DFT results

r2SCAN+rVV10 run on orthorhombic BiEu2SrNa3Sb2 (Amm2, No. 38) finished: sizes of spin moments (with spin-orbit coupling, Eu) = 6.93 μB
r2SCAN+rVV10 run on amorphous Sb20Ag15As15Se50 (remark: a learned potential made the glass) finished: mean Born charge (Ag) = 1.05 e, mean Born charge (As) = 1.17 e, mean Born charge (Sb) = 3.25 e, mean Born charge (Se) = -1.97 e
HSE run on tetragonal HfGeSe4 (I41/a, No. 88) finished: density of states within about 0.4 eV of the Fermi level = 0.129 states/eV per atom
r²SCAN run on RuPSe (P21/c), (010) surface, ending in PSe over Ru, from the bulk band edges finished: surface ionization energy = 5.03 eV